First-principles data

| formula | symmetry | system | method | result |
|---|---|---|---|---|
| Rb2Sr2(CO3)3 | I2_13 | - | r2SCAN | constant-volume specific heat capacity at 298 K 0.516 kJ/(kg K) |
| film of NdCd(100) on Pt2Si3(10-10) | - | - | r2SCAN+rVV10 | work of separation 3.08 J/m2; shortest film–substrate distance 2.83 Å; contact potential difference Φ(film) − Φ(substrate) -2.13 eV |
| LiTlCe2S4 | Cmcm | - | r2SCAN+rVV10 | b-axis hole effective mass 29 m0 |
| Fe5Co | Cmmm | (110) facet, Fe termination above Fe, Fe and Co | r2SCAN | WF 4.23 eV |